DFT results

O₂₄P₆V₄Zn (P-1) was studied in r²SCAN+U, where its phonon mean free path at 50% cumulative lattice thermal conductivity at 300 K (BTE, r2SCAN+U) equals 12.2 nm and its relative weight of four-phonon processes in the scattering of heat-conducting phonons at 300 K (r2SCAN+U Boltzmann transport) equals 11.8 %.
Within r²SCAN+U, F₄NiSn (P-1) is found to have a phonon mean free path at 50% cumulative lattice thermal conductivity at 300 K (BTE, r2SCAN+U) of 2.8 nm and a relative weight of four-phonon processes in the scattering of heat-conducting phonons at 300 K (r2SCAN+U Boltzmann transport) of 23.0 %.